Simulation summary

DFT-PBEsol gives MnNi2Si (Fm-3m) a cell volume V of 177.6 Å³ and a number of formula units Z of 4.
DFT-PBEsol gives fcc yttrium (No. 225) a cell volume V of 123.0 Å³, a number of atoms in the cell of 4 and a volume per atom of 30.75 Å³.
PET-OMat-S (machine-learned potential) gives ZrTaSi4 (F222) a cell volume V (Z = 4) of 374.7 Å³.
hybrid DFT (HSE06) predicts that Sr3PbO4 (No. 221) has a cell volume V of 138.5 Å³, a number of atoms in the cell of 8 and a volume per atom of 17.31 Å³.